Simulation summary

V2FePt8 in C2/m, monoclinic was studied in r2SCAN, where its μ0M equals 0.13 T and its P(EF) equals -33 %. Within r2SCAN, SrSc2S3 in P-3m1 is found to have a Vzz at the Sr nucleus of -3.79 ×10²¹ V/m², an asymmetry parameter of the electric field gradient at Sr of 0.00, an absolute value of the nuclear quadrupole coupling constant of strontium of 27.9 MHz, a highest NQR transition frequency for Sr of 4.65 MHz, a Vzz at the Sc nucleus of 0.25 ×10²¹ V/m² and an asymmetry parameter of the electric field gradient at Sc of 0.00. La6Ru2Pd in C2/m, monoclinic was studied in r2SCAN, where its spectral position of the reflectivity minimum equals 690 nm and its minimum reflectance of the dip equals 48 %. Within r2SCAN, Mg4Zn2Ga in R-3m, rhombohedral is found to have a formation energy per atom of -0.03 eV atom⁻¹. Hg2Cd2ZnSe5 in I-4m2, tetragonal was studied in GW (G0W0@HSE06), where its calculated bandgap energy equals 1.06 eV. a film of B1 MgO(100) on cubic FeCo(110) was studied in r²SCAN+rVV10 (remark: this method missed its lab check), where its electronic contribution to the film's out-of-plane dielectric constant equals 3.02. Within PET-OMAD-S (machine-learned potential), Mg5InY8Ga2 in Cmmm, orthorhombic (dopants on nearby sites) is found to have a pair interaction energy E_int (negative values indicate attraction) of 0.121 eV. Within r2SCAN, Ca2NiCuGa in Imm2, orthorhombic is found to have a calcium 3d density of states at the Fermi energy per eV per calcium atom of 0.37, a nickel 3d density of states at the Fermi energy per eV per nickel atom of 0.59, a copper 3d density of states at the Fermi energy per eV per copper atom of 0.091, a gallium 4s density of states at the Fermi energy per eV per gallium atom of 0.027 and a gallium 4p density of states at the Fermi energy per eV per gallium atom of 0.92. Gd2WO6 in P2/c, monoclinic (for T = 600 K) was studied in r2SCAN, where its frequency ω at which the normalized cumulative κL reaches 50% equals 49 cm⁻¹ and its frequency ω at which the normalized cumulative κL reaches 90% equals 148 cm⁻¹. HfCrSi in P4/nmm, tetragonal was studied in r2SCAN, where its plasma energy ħω_p equals 3.40 eV, its Fermi velocity vF (rms) equals 4.29 ×10⁵ m/s, its interconnect figure of merit ρλ equals 19.1 ×10⁻¹⁶ Ω m², its lowest free-carrier plasma energy equals 1.99 eV, its largest intraband plasma frequency equals 3.92 eV and its resistivity × MFP along the best axis equals 14.5 ×10⁻¹⁶ Ω m². Ti3NbC2 in R-3m, rhombohedral was studied in r2SCAN, where its absolute value of the nuclear quadrupole coupling constant of niobium equals 1.67 MHz and its highest NQR transition frequency for Nb equals 0.279 MHz. Within r²SCAN+rVV10, a film of CuAu-type NbIr(101) on orthorhombic AlGaN2(100) [wurtzite (11-20)] (remark: this method failed a lab check: work of separation) is found to have a W_sep of 2.99 J/m². A gold interstitial (Au_i) in non-crystalline Si0.4N0.4O0.2 (mean of the individual site values) was studied in HSE06 (remark: this method missed its lab check in oxides; a learned potential made the glass), where its vertical CTL (-1 → 0) vs. VBM equals 1.01 eV and its vertical trap depth below the conduction band edge for q = -1 → 0 equals 3.67 eV. Within SevenNet-l3i5 (machine-learned potential), CaLaZn in I4mm, tetragonal is found to have a lowest optical phonon frequency at Γ (imaginary shown as negative) of 80.71 cm⁻¹. Ti3CO2 in Fddd, orthorhombic was studied in r2SCAN, where its elastic constant C44 equals 125 GPa, its elastic constant C55 equals 150 GPa and its elastic constant C66 equals 121 GPa. Within r²SCAN+rVV10, C9H10N4O in P-1, triclinic is found to have an elastic constant C24 of 0.6 GPa, an elastic constant C25 of -1.4 GPa, an elastic constant C26 of -2.4 GPa, an elastic constant C34 of 2.4 GPa, an elastic constant C35 of -12.0 GPa and an elastic constant C36 of -4.2 GPa. Within HSE06+D3(BJ), C18H10Se4 in P-1, triclinic (constrained to the C18H10Te4 lattice) is found to have a calculated bandgap energy of 0.93 eV. Holes in Cu3SbS3 in P212121 was studied in r²SCAN+SOC (remark: The undoped crystal's own electrons and holes change the coefficient by 10 μV/K or more up to 10¹⁸ per cm³ at 900 K, and the second set's often at heavier doping and lower temperature too. Those values hang on the gap, and on giving electrons and holes the same relaxation time. r2SCAN usually makes a gap too narrow. HSE06 gives these bands a gap of 1.93 eV), where its thermopower S with 1e+18 carriers/cm³ at 900 K equals 505 μV K⁻¹, its thermopower S with 1e+19 carriers/cm³ at 900 K equals 542 μV K⁻¹, its thermopower S with 1e+20 carriers/cm³ at 900 K equals 349 μV K⁻¹ and its thermopower S with 1e+21 carriers/cm³ at 900 K equals 164 μV K⁻¹. Nb5Ir4Ga in P4/mmm, tetragonal was studied in r2SCAN, where its real part of the dielectric constant at a wavelength of 633 nm equals 13 and its optical dielectric constant (imaginary part, 633 nm) equals 28. LaBN in Cmcm was studied in r2SCAN, where its resistivity × MFP, worst axis equals 43.7 ×10⁻¹⁶ Ω m². bismuth zinc oxyborate in Pba2, orthorhombic was studied in LDA, where its static dielectric constant equals 19.1. In experiments on Bi2ZnB2O7 (Pba2), the static permittivity is 18.3 (orthorhombic, single crystal, 298 K, component eps33, constant stress). Within r2SCAN, Ba2Pd5Ag5 in Pmmm, orthorhombic is found to have a reflectivity (450 nm) of 52 %, a reflectivity (550 nm) of 54 %, a reflectivity (633 nm) of 57 % and a reflectivity (650 nm) of 57 %. Within r2SCAN, Er3CuGeS7 in P6_3, hexagonal is found to have a static dielectric constant of 14.9. SnGeTeSe in R3m, rhombohedral was studied in r²SCAN+rVV10, where its bulk modulus B equals 23 GPa. CaTiSb(PO4)3 in R3c, rhombohedral was studied in r2SCAN, where its average Bader volume of Ca equals 12.8 Å3, its average Bader volume of Ti equals 7.1 Å3, its average Bader volume of Sb equals 18.1 Å3, its average Bader volume of P equals 2.8 Å3 and its average Bader volume of O equals 16.2 Å3. Within r²SCAN+rVV10, a film of face-centered cubic Pt(100) on cubic SrN2O6(100) is found to have a minimum interfacial distance of 2.12 Å and an interfacial dipole of 0.149 eV. Within r²SCAN+rVV10, Cs2AgZn2 in R-3m is found to have a formation energy per atom of 0.02 eV atom⁻¹. Within r2SCAN, bismuth sulphate in C2/c, monoclinic is found to have an energy above hull (E_hull) of 32 meV per atom, an E_coh of 4.23 eV atom⁻¹, a density of 4.01 g cm⁻³ and a formation energy E_f calculated with spin–orbit coupling (SOC) of -1.367 eV atom⁻¹. In experiments on Bi2(SO4)3 (phase not stated), the density is 5.08 g/cm³ and the formation enthalpy is -2544.3 kJ/mol, or -1.5512 eV/atom (298 K). Within r2SCAN, Y20Sn12C in P2/m, monoclinic is found to have a calculated fundamental gap including spin–orbit effects of 0.00 eV. Within r²SCAN+U, MgFeP2O7 in P-1, triclinic (for T = 600 K) is found to have a frequency ω at which the normalized cumulative κL reaches 50% of 72 cm⁻¹ and a frequency ω at which the normalized cumulative κL reaches 90% of 293 cm⁻¹. Sc2ZnGa5 in Pbam, orthorhombic was studied in r2SCAN, where its width of the hyperbolic region equals 0.00 eV and its avg. Im ε_inter for λ from 800 to 2500 nm equals 22. strontium mononitride in C2/m, monoclinic was studied in SevenNet-0 (machine-learned potential), where its formation energy per atom equals -0.56 eV atom⁻¹.